First-principles data

1. La4YSn3 in I4/mcm: r²SCAN La 5d orbital occupancy per atom 2.1, occupied La 5d band center relative to the Fermi level -1.60 eV, La 4f orbital occupancy per atom 0.1, occupied La 4f band center relative to the Fermi level -1.26 eV, Y 4d orbital occupancy per atom 2.0, occupied Y 4d band center relative to the Fermi level -1.43 eV